Computed values

1. InPd2La2 (P4/mbm): DFT (PBE) theoretical band gap 0.00 eV
2. CsIBr (I4/mmm): HSE06 hybrid DFT theoretical band gap 2.83 eV
3. RhNaS2 (R-3m): r²SCANh theoretical band gap 1.91 eV
4. InGa2N3 (I-4m2): DFT-LDA theoretical band gap 0.83 eV